compound, symmetry, theory, result
calcium platinum tungsten oxide CaPtWO6, "P312, #149", hybrid DFT (HSE06), conventional cell volume 116.9 Å³; number of atoms in the cell 9; volume per atom 12.99 Å³
CrAl3 intermetallic, "Pm-3m, #221", DFT-PBE, conventional cell volume 59.40 Å³; number of formula units Z 1
gadolinium indium gallium arsenide GdIn17Ga18As36, "P-4m2, #115", r2SCAN+rVV10, conventional cell volume 1828 Å³; number of formula units Z 1; volume per atom 25.39 Å³
cuprite-type Ag2O, "Pn-3m, #224", DFT (LDA), conventional cell volume (Z = 2) 99.85 Å³